pyrite-type cadmium peroxide by PBE0 -> net moment 0.00 μB/formula unit
Zr3Ge [P4_2/n] by r²SCAN -> net moment 0.00 μB/formula unit